DFT results

* Hf2CoRh (Fm-3m): r2SCAN density of states at the Fermi energy 0.52 per eV per atom
* Fe6HfP4 (P-6m2): r2SCAN (remark: metallic, and in good metals electrons carry most of the heat) bulk/shear modulus ratio 1.36, longitudinal sound velocity 6.20 km/s, shear sound velocity 3.78 km/s, Debye velocity 4.17 km/s, Debye temperature TD 546 K, minimum phonon thermal conductivity 1.5 W/mK
* InScY2C (P4/mmm): r2SCAN main component Vzz of the EFG tensor at In -4.36 ×10²¹ V/m², asymmetry parameter of the electric field gradient at In 0.00, In quadrupolar coupling constant CQ (absolute value) 81.4 MHz, highest In NQR frequency 13.6 MHz, main component Vzz of the EFG tensor at C -0.18 ×10²¹ V/m², asymmetry parameter of the electric field gradient at C 0.00
* V4GaSn (P4/mmm): r2SCAN plasma energy ħω_p 1.88 eV, rms Fermi velocity ⟨v_F²⟩^(1/2) 1.65 ×10⁵ m/s, resistivity–mean free path product (ρλ) 24.4 ×10⁻¹⁶ Ω m², min. plasma freq. 0.77 eV, Drude plasma energy (maximum over directions) 2.23 eV, best-axis ρλ 17.3 ×10⁻¹⁶ Ω m²
* cubic BAs (110)/monoclinic V2O5 (001) stack: r2SCAN+rVV10 work of separation W_sep 0.94 J m-2, d_min (film–substrate) 1.39 Å, interface dipole Δ -2.09 eV
* Lu4Bi2Mg5Ge5O24 (I-42d): r2SCAN formation energy -2.61 eV atom⁻¹
* Ni3La2P4 (P-4m2), substitutional Mn impurity at the Ni site (Mn(Ni)) (site 3 of 3), 1 in 12: r2SCAN a-axis length 4.038 Å, lattice constant c 9.308 Å, mean dopant–neighbour distance over the 4 closest atoms 2.378 Å, change in cell volume per atom 1.206 %
* Pt4Fe (I4/m): r2SCAN average interband ε₂ between 800 and 2500 nm 61
* URb2Sb3O12 (R-3m): r2SCAN main component Vzz of the EFG tensor at Rb -0.01 ×10²¹ V/m², main component Vzz of the EFG tensor at Sb 4.37 ×10²¹ V/m², asymmetry parameter of the electric field gradient at Sb 0.41, Sb quadrupolar coupling constant CQ (absolute value) 57.4 MHz, highest Sb NQR frequency 16.7 MHz
* ZnIr2Y3 (P4/mmm): LDA theoretical Eg 0.00 eV
* Cd4ZnSe3S2 (C2): PBEsol+D3(BJ) (remark: doubtful: it includes the strain energy of another functional's geometry) mixing energy relative to Cd4ZnS5 and Cd4ZnSe5 in the I-4 structure 1.269 meV per atom
* lead metaantimonate (C2/m), on the lattice of PbV2O6: HSEsol lowest optical phonon frequency at Γ (imaginary shown as negative) 54.40 cm^-1
* β-silver cadmium iodide (I-42m), +1.2% biaxial strain in the (100) plane: HSE06 (remark: without LO-TO splitting) highest Γ-point phonon frequency 138 cm^-1
* cesium antimony bromide (P-3m1): SCAN formation energy -1.32 eV atom⁻¹
* CuC4ONH7Cl (C2/m): r2SCAN+rVV10 high-frequency edge of the phonon DOS 3145 cm^-1, phonon band center 1101 cm^-1, ΘD from the first moment of the phonon DOS 2111 K, widest gap in the phonon density of states 860 cm^-1, phonon zero-point energy EZP 204.7 meV per atom, gravimetric heat capacity at constant volume (298 K) 0.864 J/(g K)
* BaRhIrO6 (P312), at 600 K: r2SCAN median heat-carrier speed in the most thermally conductive direction 1.9 km/s, median phonon lifetime (heat-carrying modes, κ_max direction) 2.1 ps
* WMoS3Se, Br substituting for Se in a sheet, 1 in 6: HSE06 theoretical max. energy gap near EF 1.847 eV, theoretical gap between the highest occupied and lowest unoccupied levels 0.000 eV
* Sn2AgRbBr6 (R3): r2SCAN+rVV10 conduction-band effective mass parallel to the ab plane 0.90 m_0, effective mass of electrons along the crystallographic c axis 0.78 m_0
* GaFeMnO4 (Imma): r2SCAN+U energy above the convex hull 8 meV per atom, calculated density 5.30 g/cm3
* ZrCo3Si2 (C2/m): r2SCAN 4d orbital population per Zr atom (occupied states) 3.1, mean energy of the filled zirconium 4d states measured from the Fermi level -2.68 eV, 3d orbital population per Co atom (occupied states) 8.0, mean energy of the filled cobalt 3d states measured from the Fermi level -2.12 eV, 3p orbital population per Si atom (occupied states) 3.0, mean energy of the filled silicon 3p states measured from the Fermi level -4.02 eV
* Am3ScO6 (R-3): r2SCAN effective density of states in the valence band at 300 K 1e+21 cm^-3, ΔE to next VB (same spin) 0.00 eV, energy spacing ΔE between the α- and β-spin valence-band tops 2.70 eV
* C18H15Cl2NO3 (P-1): r2SCAN+rVV10 shifted to the HSE06 gap refractive index in the long-wavelength limit 1.77, high-frequency dielectric constant ε∞ 3.15, 589 nm refractive index 1.84, long-wavelength refractive-index anisotropy 0.248, birefringence at 589 nm 0.338, Abbe number Vd 13
* Ni3O4 (Cmmm): PBEsol+U high-frequency dielectric constant ε∞ 6.66, ionic dielectric constant 3.62, refractive index n 2.58, birefringence magnitude 0.629, below-gap reflectance 0.195, high-frequency polarizability α∞ 10.9 Å³ per formula unit
* HfP2Se6 (R3), at 600 K: r2SCAN+rVV10 phonon frequency below which 50% of the heat is carried for a grain size of 100 nm 34 cm^-1, phonon frequency below which 90% of the heat is carried for a grain size of 100 nm 73 cm^-1